{"compound": "K3AlAs2", "space_group": "P-1", "system": "Al vacancy, site 2i at 0.43 0.28 0.08", "method": "r2SCAN+rVV10 with HSE06 band edges", "remark": "further charges may be stable", "ZPL position for hole capture by a center of charge 0 [eV]": 0.74, "classical barrier for nonradiative hole capture in charge state 0 [eV]": 0.00}
{"compound": "zinc thioaluminate", "space_group": "Fd-3m", "system": "iron incorporated on the zinc sublattice (FeZn)", "method": "r2SCAN with HSE06 band edges", "ZPL position for electron capture by a center of charge +1 [eV]": 2.11, "relaxation energy E_rel (electron capture, initial charge +1) [eV]": 0.27, "mean phonon energy E_ph for capture of an electron by the +1 charge state [meV]": 48, "lower-bound estimate of the Huang–Rhys parameter S for electron trapping in charge state +1": 5.7, "classical electron capture barrier ΔE_b (initial charge +1) [eV]": 3.05, "peak emission energy E_em for electron capture at charge +1 (if radiative) [eV]": 1.83}
{"compound": "arsenic pentoxide", "space_group": "P2_12_12_1", "system": "manganese incorporated on the arsenic sublattice (MnAs), Wyckoff position 4a (0.12, 0.03, 0.28)", "method": "r2SCAN with HSE06 band edges", "ZPL position for electron capture by a center of charge +1 [eV]": 2.40, "relaxation energy E_rel (electron capture, initial charge +1) [eV]": 0.83, "mean phonon energy E_ph for capture of an electron by the +1 charge state [meV]": 85, "lower-bound estimate of the Huang–Rhys parameter S for electron trapping in charge state +1": 9.7, "classical electron capture barrier ΔE_b (initial charge +1) [eV]": 0.75, "peak emission energy E_em for electron capture at charge +1 (if radiative) [eV]": 1.58}
{"compound": "silver sulfite", "space_group": "P2_1/c", "system": "chlorine incorporated on the oxygen sublattice (ClO), 4e site (0.31, 0.69, 0.47)", "method": "r2SCAN with HSE06 band edges", "remark": "further charges may be stable", "ZPL position for electron capture by a center of charge +1 [eV]": 2.00, "relaxation energy E_rel (electron capture, initial charge +1) [eV]": 1.06, "mean phonon energy E_ph for capture of an electron by the +1 charge state [meV]": 54, "classical electron capture barrier ΔE_b (initial charge +1) [eV]": 0.21, "peak emission energy E_em for electron capture at charge +1 (if radiative) [eV]": 0.94, "emission FWHM at room temperature for electron capture in charge state +1 [eV]": 0.64}
{"compound": "silver indium tungstate", "space_group": "P2/c", "system": "niobium incorporated on the tungsten sublattice (NbW)", "method": "r2SCAN with HSE06 band edges", "remark": "further charges may be stable", "ZPL position for electron capture by a center of charge 0 [eV]": 2.56, "relaxation energy E_rel (electron capture, initial charge 0) [eV]": 0.55, "mean phonon energy E_ph for capture of an electron by the 0 charge state [meV]": 65, "lower-bound estimate of the Huang–Rhys parameter S for electron trapping in charge state 0": 8.3, "classical electron capture barrier ΔE_b (initial charge 0) [eV]": 1.86, "peak emission energy E_em for electron capture at charge 0 (if radiative) [eV]": 2.01}
{"compound": "Zn3O(SO4)2", "space_group": "P21/m", "system": "N on O's site, site 2e at 0.13 0.25 0.01", "method": "r2SCAN with HSE06 band edges", "ZPL position for electron capture by a center of charge 0 [eV]": 3.67, "relaxation energy E_rel (electron capture, initial charge 0) [eV]": 1.09, "mean phonon energy E_ph for capture of an electron by the 0 charge state [meV]": 65, "lower-bound estimate of the Huang–Rhys parameter S for electron trapping in charge state 0": 16.8, "peak emission energy E_em for electron capture at charge 0 (if radiative) [eV]": 2.58}
{"compound": "GaBiTeO6", "space_group": "P312", "system": "tin incorporated on the bismuth sublattice (SnBi)", "method": "r2SCAN with HSE06 band edges", "remark": "further charges may be stable", "ZPL position for hole capture by a center of charge -1 [eV]": 1.97, "d_FC (hole capture, initial charge state -1) [eV]": 0.77, "avg. phonon energy (h⁺ capture at q = -1) [meV]": 63, "lower bound on the electron–phonon coupling strength (Huang–Rhys S) for hole capture at defect charge -1": 12.2, "classical barrier for nonradiative hole capture in charge state -1 [eV]": 0.47, "peak emission energy E_em for hole capture at charge -1 (if radiative) [eV]": 1.21}
{"compound": "ordered Ge0.5Si0.5O2", "space_group": "P3_121", "system": "chlorine incorporated on the oxygen sublattice (ClO), 6c (0.13, 0.72, 0.79)", "method": "r2SCAN with HSE06 band edges", "ZPL position for hole capture by a center of charge 0 [eV]": 4.64, "d_FC (hole capture, initial charge state 0) [eV]": 1.96, "avg. phonon energy (h⁺ capture at q = 0) [meV]": 61, "classical barrier for nonradiative hole capture in charge state 0 [eV]": 0.91, "peak emission energy E_em for hole capture at charge 0 (if radiative) [eV]": 2.68, "emission linewidth at room temperature for hole capture by the 0 charge state [eV]": 0.90}
{"compound": "mercury(II) hydroxide nitrate", "space_group": "P2_1/c", "system": "silver incorporated on the mercury sublattice (AgHg)", "method": "r2SCAN+rVV10 with HSE06 band edges", "ZPL position for hole capture by a center of charge -1 [eV]": 2.16}
{"compound": "sodium silicide", "space_group": "C2/c", "system": "silicon vacancy (VSi), Wyck. 8f, x/a = 0.06, y/b = 0.2, z/c = 0.69", "method": "r2SCAN with HSE06 band edges", "ZPL position for electron capture by a center of charge +1 [eV]": 1.05, "relaxation energy E_rel (electron capture, initial charge +1) [eV]": 0.31, "mean phonon energy E_ph for capture of an electron by the +1 charge state [meV]": 32, "lower-bound estimate of the Huang–Rhys parameter S for electron trapping in charge state +1": 9.6, "classical electron capture barrier ΔE_b (initial charge +1) [eV]": 0.45, "peak emission energy E_em for electron capture at charge +1 (if radiative) [eV]": 0.75}
{"compound": "AlAuTe2", "space_group": "P4_2/m", "system": "aluminum-on-tellurium antisite (AlTe)", "method": "r2SCAN+rVV10 with HSE06 band edges", "remark": "further charges may be stable; From another starting structure this defect rearranged the whole cell, so a lower form exists, its energies are upper limits, and its levels may be wrong", "ZPL position for hole capture by a center of charge 0 [eV]": 1.33}
{"compound": "β-silicon nitride", "system": "phosphorus interstitial defect (P_i)", "method": "r2SCAN with HSE06 band edges", "ZPL position for hole capture by a center of charge -1 [eV]": 3.21, "d_FC (hole capture, initial charge state -1) [eV]": 0.92, "avg. phonon energy (h⁺ capture at q = -1) [meV]": 68, "lower bound on the electron–phonon coupling strength (Huang–Rhys S) for hole capture at defect charge -1": 13.4, "classical barrier for nonradiative hole capture in charge state -1 [eV]": 1.43, "peak emission energy E_em for hole capture at charge -1 (if radiative) [eV]": 2.29}
{"compound": "Mo4ThRb4O16", "space_group": "C2/c", "system": "barium incorporated on the rubidium sublattice (BaRb), Wyck. 8f, x/a = 0.23, y/b = 0.25, z/c = 0.65", "method": "r2SCAN with HSE06 band edges", "remark": "further charges may be stable", "ZPL position for hole capture by a center of charge 0 [eV]": 3.82, "d_FC (hole capture, initial charge state 0) [eV]": 1.16, "avg. phonon energy (h⁺ capture at q = 0) [meV]": 84, "lower bound on the electron–phonon coupling strength (Huang–Rhys S) for hole capture at defect charge 0": 13.9, "classical barrier for nonradiative hole capture in charge state 0 [eV]": 1.51, "peak emission energy E_em for hole capture at charge 0 (if radiative) [eV]": 2.66}
{"compound": "BeNa2B2O5", "space_group": "C2/c", "system": "native oxygen interstitial (O_i)", "method": "r2SCAN with HSE06 band edges", "ZPL position for hole capture by a center of charge -2 [eV]": 3.43, "d_FC (hole capture, initial charge state -2) [eV]": 1.05, "avg. phonon energy (h⁺ capture at q = -2) [meV]": 80, "lower bound on the electron–phonon coupling strength (Huang–Rhys S) for hole capture at defect charge -2": 13.1, "classical barrier for nonradiative hole capture in charge state -2 [eV]": 1.36, "peak emission energy E_em for hole capture at charge -2 (if radiative) [eV]": 2.38}
{"compound": "BaZn2P2O8", "space_group": "P2_1/c", "system": "potassium incorporated on the barium sublattice (KBa)", "method": "r2SCAN with HSE06 band edges", "remark": "further charges may be stable", "ZPL position for electron capture by a center of charge 0 [eV]": 4.48, "relaxation energy E_rel (electron capture, initial charge 0) [eV]": 1.28, "mean phonon energy E_ph for capture of an electron by the 0 charge state [meV]": 75, "lower-bound estimate of the Huang–Rhys parameter S for electron trapping in charge state 0": 17.0, "classical electron capture barrier ΔE_b (initial charge 0) [eV]": 2.01, "peak emission energy E_em for electron capture at charge 0 (if radiative) [eV]": 3.20}
{"compound": "MgSr2H6", "space_group": "P-3m1", "system": "hydrogen vacancy (VH)", "method": "r2SCAN with HSE06 band edges", "ZPL position for hole capture by a center of charge 0 [eV]": 2.56, "d_FC (hole capture, initial charge state 0) [eV]": 0.95, "avg. phonon energy (h⁺ capture at q = 0) [meV]": 85, "lower bound on the electron–phonon coupling strength (Huang–Rhys S) for hole capture at defect charge 0": 11.2, "classical barrier for nonradiative hole capture in charge state 0 [eV]": 0.69, "peak emission energy E_em for hole capture at charge 0 (if radiative) [eV]": 1.62}
{"compound": "LN-type zinc metatitanate", "system": "fluorine incorporated on the oxygen sublattice (FO)", "method": "r2SCAN with HSE06 band edges", "remark": "further charges may be stable", "ZPL position for hole capture by a center of charge 0 [eV]": 3.77, "d_FC (hole capture, initial charge state 0) [eV]": 0.86, "avg. phonon energy (h⁺ capture at q = 0) [meV]": 77, "lower bound on the electron–phonon coupling strength (Huang–Rhys S) for hole capture at defect charge 0": 11.1, "classical barrier for nonradiative hole capture in charge state 0 [eV]": 2.48, "peak emission energy E_em for hole capture at charge 0 (if radiative) [eV]": 2.92}
{"compound": "CuLa3SiS7", "space_group": "P6_3", "system": "nitrogen incorporated on the sulfur sublattice (NS), 6c (0.12, 0.59, 0.28)", "method": "r2SCAN with HSE06 band edges", "ZPL position for electron capture by a center of charge 0 [eV]": 2.02, "relaxation energy E_rel (electron capture, initial charge 0) [eV]": 0.35, "mean phonon energy E_ph for capture of an electron by the 0 charge state [meV]": 25, "lower-bound estimate of the Huang–Rhys parameter S for electron trapping in charge state 0": 14.2, "classical electron capture barrier ΔE_b (initial charge 0) [eV]": 1.99, "peak emission energy E_em for electron capture at charge 0 (if radiative) [eV]": 1.67}
{"compound": "columbite-type zinc metavanadate", "system": "aluminum incorporated on the zinc sublattice (Al_Zn)", "method": "r2SCAN with HSE06 band edges", "remark": "further charges may be stable", "ZPL position for hole capture by a center of charge 0 [eV]": 2.97, "d_FC (hole capture, initial charge state 0) [eV]": 0.59, "avg. phonon energy (h⁺ capture at q = 0) [meV]": 77, "lower bound on the electron–phonon coupling strength (Huang–Rhys S) for hole capture at defect charge 0": 7.7, "classical barrier for nonradiative hole capture in charge state 0 [eV]": 2.38, "peak emission energy E_em for hole capture at charge 0 (if radiative) [eV]": 2.38}
{"compound": "zircon-type hafnium silicate", "system": "oxygen vacancy (VO)", "method": "r2SCAN with HSE06 band edges", "remark": "further charges may be stable", "ZPL position for electron capture by a center of charge +1 [eV]": 4.18, "relaxation energy E_rel (electron capture, initial charge +1) [eV]": 1.41, "mean phonon energy E_ph for capture of an electron by the +1 charge state [meV]": 69, "lower-bound estimate of the Huang–Rhys parameter S for electron trapping in charge state +1": 20.4, "classical electron capture barrier ΔE_b (initial charge +1) [eV]": 1.35, "peak emission energy E_em for electron capture at charge +1 (if radiative) [eV]": 2.77}
{"compound": "InTaP2O12S", "space_group": "Cc", "system": "chlorine incorporated on the oxygen sublattice (ClO), Wyckoff position 4a (0.44, 0.45, 0.36)", "method": "r2SCAN with HSE06 band edges", "ZPL position for hole capture by a center of charge 0 [eV]": 3.74, "d_FC (hole capture, initial charge state 0) [eV]": 1.04, "avg. phonon energy (h⁺ capture at q = 0) [meV]": 107, "classical barrier for nonradiative hole capture in charge state 0 [eV]": 1.75, "peak emission energy E_em for hole capture at charge 0 (if radiative) [eV]": 2.70, "emission linewidth at room temperature for hole capture by the 0 charge state [eV]": 0.80}
{"compound": "BeCdS2", "space_group": "Pna2_1", "system": "lithium incorporated on the cadmium sublattice (LiCd)", "method": "r2SCAN with HSE06 band edges", "remark": "further charges may be stable", "ZPL position for electron capture by a center of charge 0 [eV]": 3.14, "relaxation energy E_rel (electron capture, initial charge 0) [eV]": 0.51, "mean phonon energy E_ph for capture of an electron by the 0 charge state [meV]": 44, "lower-bound estimate of the Huang–Rhys parameter S for electron trapping in charge state 0": 11.6, "classical electron capture barrier ΔE_b (initial charge 0) [eV]": 3.42, "peak emission energy E_em for electron capture at charge 0 (if radiative) [eV]": 2.63}
{"compound": "Ga2TeSe2", "space_group": "I4_1md", "system": "fluorine incorporated on the selenium sublattice (FSe)", "method": "r2SCAN+rVV10 with HSE06 band edges", "ZPL position for hole capture by a center of charge 0 [eV]": 1.54, "d_FC (hole capture, initial charge state 0) [eV]": 0.43, "avg. phonon energy (h⁺ capture at q = 0) [meV]": 16, "lower bound on the electron–phonon coupling strength (Huang–Rhys S) for hole capture at defect charge 0": 27.3, "classical barrier for nonradiative hole capture in charge state 0 [eV]": 0.71, "peak emission energy E_em for hole capture at charge 0 (if radiative) [eV]": 1.11}
{"compound": "2H-molybdenum diselenide", "system": "iron incorporated on the molybdenum sublattice (FeMo)", "method": "r2SCAN+rVV10 with HSE06 band edges", "remark": "The perfect crystal gains by a distortion that a defect or a carrier set off in another calculation, so it is probably unstable at 0 K, and these numbers are for the undistorted form", "ZPL position for hole capture by a center of charge -1 [eV]": 0.84, "d_FC (hole capture, initial charge state -1) [eV]": 0.03, "peak emission energy E_em for hole capture at charge -1 (if radiative) [eV]": 0.82, "emission linewidth at room temperature for hole capture by the -1 charge state [eV]": 0.09}
{"compound": "rubidium molybdenyl iodate", "space_group": "Pna2_1", "system": "strontium incorporated on the rubidium sublattice (SrRb)", "method": "r2SCAN with HSE06 band edges", "remark": "further charges may be stable", "ZPL position for hole capture by a center of charge 0 [eV]": 2.79, "d_FC (hole capture, initial charge state 0) [eV]": 0.85, "avg. phonon energy (h⁺ capture at q = 0) [meV]": 77, "lower bound on the electron–phonon coupling strength (Huang–Rhys S) for hole capture at defect charge 0": 11.0, "classical barrier for nonradiative hole capture in charge state 0 [eV]": 1.10, "peak emission energy E_em for hole capture at charge 0 (if radiative) [eV]": 1.94}
{"compound": "KNa2O(OH)", "space_group": "I4mm", "system": "Na vacancy", "method": "r2SCAN with HSE06 band edges", "remark": "further charges may be stable", "ZPL position for electron capture by a center of charge 0 [eV]": 2.39, "relaxation energy E_rel (electron capture, initial charge 0) [eV]": 0.98, "mean phonon energy E_ph for capture of an electron by the 0 charge state [meV]": 99, "classical electron capture barrier ΔE_b (initial charge 0) [eV]": 0.51, "peak emission energy E_em for electron capture at charge 0 (if radiative) [eV]": 1.41}
{"compound": "Sr3P4", "space_group": "Fdd2", "system": "sulfur incorporated on the phosphorus sublattice (SP), 16b site (0.09, 0.17, 0.99)", "method": "r2SCAN+rVV10 with HSE06 band edges", "ZPL position for hole capture by a center of charge -1 [eV]": 0.94, "d_FC (hole capture, initial charge state -1) [eV]": 0.27, "avg. phonon energy (h⁺ capture at q = -1) [meV]": 30, "lower bound on the electron–phonon coupling strength (Huang–Rhys S) for hole capture at defect charge -1": 9.0, "classical barrier for nonradiative hole capture in charge state -1 [eV]": 0.42, "peak emission energy E_em for hole capture at charge -1 (if radiative) [eV]": 0.67}
{"compound": "pyrite-type magnesium peroxide", "system": "fluorine incorporated on the oxygen sublattice (FO)", "method": "r2SCAN with HSE06 band edges", "remark": "further charges may be stable", "ZPL position for electron capture by a center of charge 0 [eV]": 3.70, "relaxation energy E_rel (electron capture, initial charge 0) [eV]": 1.49, "mean phonon energy E_ph for capture of an electron by the 0 charge state [meV]": 57, "lower-bound estimate of the Huang–Rhys parameter S for electron trapping in charge state 0": 26.4, "peak emission energy E_em for electron capture at charge 0 (if radiative) [eV]": 2.21}
{"compound": "TiBa2Si2O8", "space_group": "P4bm", "system": "potassium incorporated on the barium sublattice (KBa)", "method": "r2SCAN with HSE06 band edges", "remark": "further charges may be stable", "ZPL position for electron capture by a center of charge 0 [eV]": 4.41, "relaxation energy E_rel (electron capture, initial charge 0) [eV]": 1.68, "mean phonon energy E_ph for capture of an electron by the 0 charge state [meV]": 66, "lower-bound estimate of the Huang–Rhys parameter S for electron trapping in charge state 0": 25.4, "classical electron capture barrier ΔE_b (initial charge 0) [eV]": 1.11, "peak emission energy E_em for electron capture at charge 0 (if radiative) [eV]": 2.73}
{"compound": "rubidium zirconium phosphate", "space_group": "R-3c", "system": "scandium incorporated on the zirconium sublattice (ScZr)", "method": "r2SCAN with HSE06 band edges", "remark": "further charges may be stable", "ZPL position for electron capture by a center of charge 0 [eV]": 4.79, "relaxation energy E_rel (electron capture, initial charge 0) [eV]": 1.51, "mean phonon energy E_ph for capture of an electron by the 0 charge state [meV]": 83, "lower-bound estimate of the Huang–Rhys parameter S for electron trapping in charge state 0": 18.2, "classical electron capture barrier ΔE_b (initial charge 0) [eV]": 1.78, "peak emission energy E_em for electron capture at charge 0 (if radiative) [eV]": 3.28}
{"compound": "Be2GeSiAs4", "space_group": "I-4", "system": "iron incorporated on the germanium sublattice (FeGe)", "method": "r2SCAN with HSE06 band edges", "ZPL position for electron capture by a center of charge 0 [eV]": 0.92, "relaxation energy E_rel (electron capture, initial charge 0) [eV]": 0.13, "mean phonon energy E_ph for capture of an electron by the 0 charge state [meV]": 49, "lower-bound estimate of the Huang–Rhys parameter S for electron trapping in charge state 0": 2.6, "classical electron capture barrier ΔE_b (initial charge 0) [eV]": 1.24, "peak emission energy E_em for electron capture at charge 0 (if radiative) [eV]": 0.79}
{"compound": "ZnBeSi2N4", "space_group": "I-4", "system": "N vacancy", "method": "r2SCAN with HSE06 band edges", "remark": "further charges may be stable", "ZPL position for hole capture by a center of charge 0 [eV]": 3.75, "d_FC (hole capture, initial charge state 0) [eV]": 0.70, "avg. phonon energy (h⁺ capture at q = 0) [meV]": 76, "lower bound on the electron–phonon coupling strength (Huang–Rhys S) for hole capture at defect charge 0": 9.2, "classical barrier for nonradiative hole capture in charge state 0 [eV]": 3.28, "peak emission energy E_em for hole capture at charge 0 (if radiative) [eV]": 3.04}